DFT results

| compound | space group | case | method | remark | extinction coefficient κ (λ = 589 nm) |
|---|---|---|---|---|---|
| In4Al2Sb3As3 | P-4m2 | -2.4% biaxial strain in the (001) plane | HSE06 | doubtful | 0.496 |